{"formula": "CoAl3O6", "sg": "Pc", "xc": "r²SCAN", "cell volume V (Z = 2) [Å³]": 170.0}
{"formula": "TaMoTe4", "sg": "P-6m2", "xc": "rev-vdW-DF2", "cell volume V [Å³]": 156.4, "number of atoms in the cell": 6, "volume per atom [Å³]": 26.07}